Simulation summary

formula, space group, case, theory, computed band gap E_g [eV]
GaGeNi₂O₆, No. 146, -, HSE, 1.46
Hg₂SeTe, No. 59, -, WC, 0.00
CaO2, C2/c, "-4.5% biaxial strain in the (001) plane, other dimensions held", revTPSS, 3.40
BeTe₄Zn₃, No. 215, "+3% (001) biaxial strain, out-of-plane dimension fixed", CAM-B3LYP, 4.67
beta1-Cu3Al, Fm-3m, "+2% uniaxial strain along [001], other dimensions held", DFT-LDA, 0.00
C₁₆H₁₄Br₂N₂O₂, No. 14, -, HSE, 4.47
Li₃Mn₂NpS₆, No. 12, -, HSE, 0.00
AlCs₃O₃, No. 14, -, HSE, 3.76